Computed values

## Li₂CaGeO₄ (lithium calcium germanate) (I-42m, tetragonal), 600 K
r2SCAN results
phonon thermal conductivity along the a axis: 4.1 W/(m·K)
κL,b: 4.1 W/(m·K)
κph ∥ c: 2.8 W/(m·K)